Computed values

With r2SCAN, we obtain for BeNpP in P6_3/mmc a partial DOS of Np 6d states at EF per eV and Np atom of 0.27, a partial DOS of Np 5f states at EF per eV and Np atom of 0.51 and a partial DOS of P 3p states at EF per eV and P atom of 0.079.
With r2SCAN, we obtain for In2ZnAu9 in P-1 an absolute value of eQV_zz/h at the indium nucleus of 203 MHz and a position of the highest-frequency peak in the indium NQR spectrum of 33.7 MHz.
With r²SCAN+rVV10, we obtain for a-Ta2O5-TiO2-Nb2O5-SiO2 (molar ratio 39:41.2:8.1:11.8) (remark: a learned potential made the glass; this method failed its lab check; its conductivities tend to be low) an Allen–Feldman thermal conductivity κAF at T = 100 K of 0.381 W/mK, an Allen–Feldman thermal conductivity κAF at T = 150 K of 0.526 W/mK, an Allen–Feldman thermal conductivity κAF at T = 200 K of 0.632 W/mK, an Allen–Feldman thermal conductivity κAF at T = 250 K of 0.711 W/mK, an Allen–Feldman thermal conductivity κAF at T = 400 K of 0.848 W/mK and an Allen–Feldman thermal conductivity κAF at T = 500 K of 0.894 W/mK.
With r2SCAN, we obtain for rock-salt ScSe in Fm-3m (-1% biaxial strain in the (001) plane) a D_calc of 5.148 g/cm3, a mean nearest-neighbour distance of 2.703 Å, a d_min(Sc–first shell) of 2.703 Å, a longest center-to-vertex distance in the Sc coordination polyhedron of 2.736 Å and a strain perpendicular to the (001) plane of 0.220 %.